Experiment gives Nb (Im-3m) a Poisson's ratio of 0.38 (bcc, 293 K), a density of 8.57 g/cm³ (at STP), a bulk modulus of 170.3 GPa (bcc) and a longitudinal speed of sound of 4.92 km/s (polycrystal, 293 K). r²SCAN gives body-centered cubic niobium a Poisson ratio of 0.44, a density of 8.57 g/cm³, a hydrostatic bulk modulus of 176 GPa, a universal anisotropy index of 3.6, a bulk over shear modulus of 7.36 and a longitudinal sound speed of 4.93 km/s.